Calculated properties

According to GGA-PBEsol, trigonal SnTiHf2C4 (P3m1) has a unit-cell volume of 118.8 Å³ and a number of atoms in the cell of 8. According to r²SCAN, monoclinic Al3Zn8Ag2 (P2/m) has a volume of the conventional unit cell of 207.3 Å³ and a number of formula units Z of 1.